NiPtF6 (R-3, rhombohedral) | DFT-PBEsol | volume of the unit cell (hexagonal axes, 24 atoms) 283.3 Å³ | volume per atom 11.80 Å³
PaCAs (P4/nmm, tetragonal) | DFT-r2SCAN | volume of the unit cell 102.2 Å³ | number of formula units Z 2
Cd3S2Se (C2, monoclinic) | r2SCAN+rVV10 (remark: doubtful) | unit-cell volume 251.5 Å³ | number of formula units Z 2
Hf2ZrV3N6 (P-62m, hexagonal) | DFT (LDA) | unit cell volume 118.5 Å³ | number of formula units Z 1